* orthorhombic tungsten(IV) telluride: r²SCAN+rVV10 interlayer slip barrier per unit area 3.33 meV/Å^2, interlayer slip barrier (harder-to-shear interface if there are two) 3.33 meV/Å^2
* TaBSe (#166): r²SCAN+rVV10 interlayer slip barrier per unit area 2.62 meV/Å^2, interlayer slip barrier (harder-to-shear interface if there are two) 2.62 meV/Å^2
* NiS2O6F2 (#147): r²SCAN+U+rVV10 interlayer slip barrier per unit area 5.04 meV/Å^2, interlayer slip barrier (harder-to-shear interface if there are two) 5.04 meV/Å^2
* P20S3 (Pc): r²SCAN+rVV10 interlayer slip barrier per unit area 1.08 meV/Å^2
* Hf2CCl2 (#166): rev-vdW-DF2 interlayer slip barrier per unit area 1.05 meV/Å^2, interlayer slip barrier (harder-to-shear interface if there are two) 1.05 meV/Å^2
* InSiS3 (#162): r²SCAN+rVV10 interlayer slip barrier per unit area 1.21 meV/Å^2, interlayer slip barrier (harder-to-shear interface if there are two) 1.21 meV/Å^2
* Ca4Ag7Co15Mn6O42 (#143): r²SCAN+U+rVV10 interlayer slip barrier per unit area 0.62 meV/Å^2
* CuVO(SeO3)2 (P21/c): r²SCAN+U+rVV10 interlayer slip barrier per unit area 10.94 meV/Å^2, interlayer slip barrier (harder-to-shear interface if there are two) 10.94 meV/Å^2
* Bi2InSe4 (#166): r²SCAN+rVV10 interlayer slip barrier per unit area 2.55 meV/Å^2, interlayer slip barrier (harder-to-shear interface if there are two) 2.55 meV/Å^2
* PbSnSe2 (#8): vdW-DF3-opt2 interlayer slip barrier per unit area 1.92 meV/Å^2
* Pd5Te8Se2 (Cm): r²SCAN+rVV10 interlayer slip barrier per unit area 14.40 meV/Å^2, interlayer slip barrier (harder-to-shear interface if there are two) 14.40 meV/Å^2
* Co(ClO4)2 (cobalt diperchlorate) (#148): r2SCAN interlayer slip barrier per unit area 1.57 meV/Å^2, interlayer slip barrier (harder-to-shear interface if there are two) 1.57 meV/Å^2
* CuBi (#51): r²SCAN+rVV10 interlayer slip barrier per unit area 2.54 meV/Å^2, interlayer slip barrier (harder-to-shear interface if there are two) 2.54 meV/Å^2
* SnTe2 (P-3m1): vdW-DF3-opt2 interlayer slip barrier per unit area 8.19 meV/Å^2, interlayer slip barrier (harder-to-shear interface if there are two) 8.19 meV/Å^2
* GaAl2Te3 (#36): r²SCAN+D4 interlayer slip barrier per unit area 0.90 meV/Å^2